aluminium arsenide, silicon hopping between interstitial positions, net charge 0 by HSE06 (remark: At the highest saddle the closed shell isn't the lowest electronic state; If the spin changes on the way, to 2 unpaired electrons, the barrier in r2SCAN could be as low as 0.52 eV) => ΔE$_{m}$ for 3D migration 0.64 eV
MgAgGa (I4mm) by r²SCAN => volume-normalised absorption cross-section of a small spherical particle in water over 400–700 nm 9.5 μm²/μm³, volume-normalised absorption cross-section of a small spherical particle in water over 700–1350 nm 2.7 μm²/μm³
PdBeSi (P4/nmm) by LDA => V/N 12.2 Å3/atom
Hf$_{2}$NiRhCu$_{2}$Al$_{2}$ (P-4m2) by r²SCAN => real part of the relative permittivity at 633 nm -0.26, absorptive part ε$_{2}$ of the complex permittivity for 633 nm light 12
BaMnSe$_{2}$ (P2$_{1}$/c) by r2SCAN+rVV10 => energy above the ground-state hull 41 meV atom⁻¹, cohesive energy per atom 4.42 eV/atom, crystallographic density D$_{x}$ 5.03 g/cm^3
D019 Ti$_{3}$Al(10-10) on hexagonal BeO(11-20) by r2SCAN+rVV10 => shortest distance across the interface 2.12 Å, interface dipole potential step ΔV 0.22 eV
La8Ir3AsTe4 (R-3m) by r2SCAN+rVV10 => Bader partial charge averaged over La sites 1.55 e, Bader partial charge averaged over Ir sites -1.88 e, Bader partial charge averaged over As sites -1.69 e, Bader partial charge averaged over Te sites -1.27 e
fluorite-type cobalt disilicide (Fm-3m), -1% biaxial strain in the (001) plane by r²SCAN => ρλ figure of merit for basal-plane transport 9.442 10⁻¹⁶ Ω m², ρ$_{0}$ × λ (∥ c) 9.036 10⁻¹⁶ Ω m², strain energy 1.738 meV atom⁻¹, mean in-plane stress σ$_{∥}$ (positive = tensile) -2.317 GPa
Pt$_{7}$Ni (Fm-3m), +2% biaxial strain in the (001) plane, other dimensions held by PBEsol => DOS near E$_{F}$ (about ±0.2 eV) 1.748 states/eV per atom, near-E$_{F}$ spin polarization -26.58 %, maximum site-projected spin moment 0.946 μ_B, strain energy 20.50 meV atom⁻¹, mean in-plane stress σ$_{∥}$ (positive = tensile) 10.53 GPa
Ba$_{2}$Sr (Immm) by r²SCAN => NN Ba–Ba separation 4.31 Å, NN Sr–Sr separation 4.31 Å
Ca$_{4}$TeSe$_{3}$ (P2/c) by r2SCAN+rVV10 => hole mass 8° off the ab-plane normal 0.46 m0, hole eff. mass (8° from a) 0.86 m0, hole mass along the b-axis 0.89 m0
NaLiNpO$_{4}$ (Imma) by r2SCAN shifted to the HSE06 gap => n (E ∥ a, λ = 589 nm) 1.75, refractive index along the b axis at 589 nm 2.07, refractive index at 589 nm for light polarized along c 1.99
C$_{13}$H$_{14}$O$_{2}$ (P2$_{1}$) by r2SCAN+rVV10 => average Bader volume per C atom 9.6 Å^3, average Bader volume per H atom 6.5 Å^3, average Bader volume per O atom 16.3 Å^3
CsHgBr$_{2}$ (I-42m) by r2SCAN+rVV10 => V/N 37.4 Å3/atom
KNa$_{2}$Sb (Fm-3m) by HSE06 => theoretical band gap 1.41 eV; vs measured: band gap = 1.0 eV
Cu$_{2}$NiMn$_{3}$(PO$_{4}$)$_{6}$ (P1) by HSE06 => theoretical band gap 1.91 eV
KNpF$_{8}$ (P4/nmm) by r2SCAN shifted to the HSE06 gap + SOC => direct-transition absorption onset at α = 1 × 10⁴ cm⁻¹ 2.79 eV, theoretical excess of the optical onset over the energy gap 0.00 eV, direct-transition absorption onset at α = 10 × 10⁴ cm⁻¹ 3.26 eV, α$_{dir}$(589 nm) 0.00 per μm, ideal solar conversion efficiency of a 0.5 micron thick PV cell without phonon-assisted absorption 7.2 %
Mn4BeB3 (Imm2) by r²SCAN => enthalpy of formation -0.33 eV/atom
KSmF$_{4}$ (Pnma) by r²SCAN => average K vibrational frequency ω$_{av}$ 149 cm-1, average Sm vibrational frequency ω$_{av}$ 151 cm-1, average F vibrational frequency ω$_{av}$ 276 cm-1
fcc Cu(100) on orthorhombic La$_{3}$TaO$_{7}$(100) by r2SCAN+rVV10 (remark: this method failed a lab check: work of separation) => work of separation (WoS) 0.72 J m⁻²
La$_{2}$MgNi$_{3}$P$_{4}$ (P-4m2) by r²SCAN => density of states at the Fermi level 0.30 per eV per atom
HoP5 (P21/m), holes by r2SCAN + SOC (remark: The undoped crystal's own electrons and holes change the coefficient by 10 μV/K or more up to 10¹⁹ per cm³ at 600 K and up to 10²⁰ at 900 K, and the second set's often at heavier doping and lower temperature too. Those values, of which some even have their sign reversed, hang on the gap, and on giving electrons and holes the same relaxation time. r2SCAN usually makes a gap too narrow. In the DFT code and without spin-orbit coupling, HSE06 gives these bands a gap of 0.67 eV) => thermoelectric power (TEP) at 900 K with doping of 1e+18 per cubic centimetre -100 μV K⁻¹, thermoelectric power (TEP) at 900 K with doping of 1e+19 per cubic centimetre 0 μV K⁻¹, thermoelectric power (TEP) at 900 K with doping of 1e+20 per cubic centimetre 240 μV K⁻¹, thermoelectric power (TEP) at 900 K with doping of 1e+21 per cubic centimetre 123 μV K⁻¹
Cs$_{3}$AgF$_{4}$ (Immm), neutral missing silver atom ($\mathrm{v_{Ag}}$), 32-atom cell by HSE06 => theoretical largest spacing between adjacent energy levels near the Fermi level 3.386 eV, theoretical occupied-unoccupied gap 0.574 eV, cell spin magnetic moment 1 μ_B, maximum site-projected spin moment 0.577 μ_B
Mn$_{5}$Te$_{8}$ (C2/m) by r2SCAN+rVV10 => ρλ along the worst axis 33.1 ×10⁻¹⁶ Ω m², current spin polarization 90 %
Y$_{2}$ZrN$_{3}$ (I4/mmm) by r²SCAN => imaginary part of the interband dielectric function at 3 eV 2.8, imaginary part of the interband dielectric function at 5 eV 4.9
MgZr$_{3}$N (Pmmm), -1.2% biaxial strain in the (100) plane by PBEsol => theoretical band gap 0.00 eV
Ag3TaSe4 (P-43m), at 300 K by r2SCAN+rVV10 => cutoff frequency for 50% of the phonon heat transport 18 cm-1, cutoff frequency for 90% of the phonon heat transport 45 cm-1
Ce2SeCl2 (R-3m) by r2SCAN+rVV10 => principal EFG component V$_{zz}$ at the Se site 1.33 ×10²¹ V/m², Se quadrupolar asymmetry parameter η$_{Q}$ 0.20, principal EFG component V$_{zz}$ at the Cl site -1.42 ×10²¹ V/m², Cl quadrupolar asymmetry parameter η$_{Q}$ 0.01, abs(C$_{Q}$) for Cl 2.81 MHz, max. NQR freq. (Cl) 1.41 MHz
BaPd2GeAs (I4/mmm) by r²SCAN => compression modulus 82 GPa
SrCa$_{8}$ (I4/mmm) by r²SCAN => Pugh ratio (K/G) 1.96, longitudinal sound velocity v$_{L}$ 4.12 km s⁻¹, shear wave velocity 2.27 km s⁻¹, mean acoustic wave velocity 2.53 km s⁻¹, Debye temperature θ$_{D}$ 212 K, κ$_{ph}$,min 0.38 W m⁻¹ K⁻¹
Zr3Fe8Si (R3m) by r²SCAN => theoretical band gap 0.00 eV
CaFeF$_{5}$ (P2$_{1}$/c), at 300 K by r2SCAN+U => frequency at 50% cumulative lattice thermal conductivity for 100 nm grains 61 cm-1, frequency at 90% cumulative lattice thermal conductivity for 100 nm grains 346 cm-1